SrCu3Hf4O12 in Im-3 was studied in r2SCAN+U, where its magnetization M equals 0.0 μB/atom.